1. VSiF6 (space group P-31c): r2SCAN+U computed band gap E_g 3.93 eV